Compound; Space group; Functional; Result
AlIn4AsSb4; I-4m2; DFT (r2SCAN); "unit cell volume 652.6 Å³; number of formula units Z 2"
In5P2As2Sb; R3m; DFT (LDA); "unit cell volume (hexagonal axes) 830.3 Å³; number of formula units Z 3"
PtFeMn4; Cmmm; DFT (r2SCAN); "unit cell volume 165.2 Å³; number of formula units Z 2; volume per atom 13.77 Å³"
Pd2CuH2; I4/mmm; DFT (r2SCAN); unit cell volume (Z = 2) 95.70 Å³